Computed values

According to DFT-r2SCAN, orthorhombic Ga4Al4P5As3 (space group Pmm2) has a unit-cell volume of 340.0 Å³ and a number of formula units Z of 1. At the PET-OMAD-S (machine-learned potential) level, cubic InN (space group F-43m) shows a unit-cell volume (8 atoms) of 124.3 Å³. At the DFT-r2SCAN level, Heusler ScAu2In shows a unit-cell volume (16 atoms) of 305.9 Å³. At the BEEF-vdW level, tetragonal ScRh2Cu (space group P4/mmm) shows a unit-cell volume (4 atoms) of 59.93 Å³ and a volume per atom of 14.98 Å³. At the DFT-r2SCAN level, orthorhombic Zr2PtCuAl4 (space group Amm2) shows a unit-cell volume of 266.6 Å³, a number of formula units Z of 2 and a volume per atom of 16.66 Å³. At the GAM level, YSi (space group P21/m) shows a unit-cell volume (4 atoms) of 81.16 Å³. According to DFT-PBEsol, IrPtSi2 (space group Pmc21) has a unit-cell volume (8 atoms) of 115.8 Å³. At the DFT-PBEsol level, trigonal V4MoSi3C8 (space group P3m1) shows a unit-cell volume of 177.1 Å³, a number of formula units Z of 1 and a volume per atom of 11.07 Å³. At the DFT-r2SCAN level, rhombohedral CsRb2Au3Bi2 (space group R-3m) shows a unit-cell volume (hexagonal axes) of 853.0 Å³, a number of formula units Z of 3 and a volume per atom of 35.54 Å³. At the r2SCAN+rVV10 level, monoclinic RbNaZnTe2 (space group C2/m) shows a unit-cell volume (Z = 4) of 730.6 Å³. According to DFT-HSE06, cubic BaLaSn2O6 (space group Fm-3m) has a unit-cell volume (Z = 4) of 578.6 Å³ and a volume per atom of 14.46 Å³. At the rev-vdW-DF2 level, CaB2F8 (space group P-3m1) shows a unit-cell volume of 136.3 Å³, a number of formula units Z of 1 and a volume per atom of 12.39 Å³. According to DFT-PBEsol, monoclinic SnSi2N4 (space group Pm) has a unit-cell volume (14 atoms) of 168.2 Å³. According to r2SCAN+U, monoclinic Na5PuO5 (space group C2/m) has a unit-cell volume (Z = 2) of 309.1 Å³. At the DFT-PBEsol level, monoclinic La4O3S3 (space group P2/m) shows a unit-cell volume (Z = 1) of 211.2 Å³ and a volume per atom of 21.12 Å³. According to DFT-PBEsol, cubic Zn4Te3Se (space group Pm-3m) has a unit-cell volume of 171.9 Å³ and a number of formula units Z of 1. At the DFT-r2SCAN level, Sr2LuTaO6 (space group I4/m) shows a unit-cell volume (20 atoms) of 275.8 Å³. At the DFT-PBE level, TaWN2 (space group Pmc21) shows a unit-cell volume (8 atoms) of 85.17 Å³. According to DFT-PBE, tetragonal TiMoRu2 (space group P4/mmm) has a unit-cell volume of 59.32 Å³, a number of atoms in the cell of 4 and a volume per atom of 14.83 Å³. According to PET-OMat-S (machine-learned potential), Heusler MgNi2In has a unit-cell volume (16 atoms) of 235.4 Å³ and a volume per atom of 14.71 Å³. At the DFT (LDA) level, rhombohedral TaS2 (space group R-3m) shows a unit-cell volume (hexagonal axes) of 165.3 Å³ and a number of atoms in the cell of 9. According to DFT-PBE, tetragonal ordered Ge0.25Si0.75 (space group P-4m2) has a unit-cell volume (4 atoms) of 84.60 Å³ and a volume per atom of 21.15 Å³. At the LAK level, SrMg2P2 (space group I4/mmm) shows a unit-cell volume of 226.8 Å³ and a number of atoms in the cell of 10. At the PET-OMat-S (machine-learned potential) level, orthorhombic BaAl (space group Imma) shows a unit-cell volume (8 atoms) of 271.7 Å³. According to r2SCAN+D4, rhombohedral Sc2O3 (space group R-3c) has a unit-cell volume (hexagonal axes, Z = 6) of 347.4 Å³ and a volume per atom of 11.58 Å³. At the DFT-PBEsol level, CsK3H4O4 (space group P1) shows a unit-cell volume of 174.2 Å³, a number of atoms in the cell of 12 and a volume per atom of 14.52 Å³. At the DFT-PBEsol level, orthorhombic BaSrCuO2F2 (space group Cmcm) shows a unit-cell volume of 427.3 Å³ and a number of atoms in the cell of 28. According to PET-MAD-S 1.6 (machine-learned potential), NbTiCSi (space group P4/mmm) has a unit-cell volume (Z = 1) of 54.42 Å³. At the r2SCAN+rVV10 level, NaGeI3 (space group R3c) shows a unit-cell volume (hexagonal axes, Z = 6) of 1112 Å³. At the PET-OMAD-S (machine-learned potential) level, trigonal Mg3Lu2Sc (space group P-3m1) shows a unit-cell volume (6 atoms) of 144.2 Å³. At the optB88-vdW level, monoclinic CuCoS2 (space group P21/m) shows a unit-cell volume of 130.4 Å³ and a number of formula units Z of 2. According to DFT-r2SCAN, orthorhombic RuOF3 (space group P212121) has a unit-cell volume (20 atoms) of 241.0 Å³.